First-principles data

crystal	symmetry	theory	result
SnGaPd2Ba	P4/nmm	DFT (r2SCAN)	field gradient Vzz (Ba) -2.49 ×10²¹ V/m²; field gradient's asymmetry (Ba) 0.00; quadrupole coupling size (Ba) 14.2 MHz; highest NQR line (Ba) 7.09 MHz; field gradient Vzz (Ga) 3.63 ×10²¹ V/m²; field gradient's asymmetry (Ga) 0.00
Ru2EuSi2	I4/mmm	DFT (r2SCAN)	field gradient Vzz (Eu) -19.6 ×10²¹ V/m²; field gradient's asymmetry (Eu) 0.00; quadrupole coupling size (Eu) 428 MHz; highest NQR line (Eu) 128 MHz; field gradient Vzz (Ru) 7.96 ×10²¹ V/m²; field gradient's asymmetry (Ru) 0.00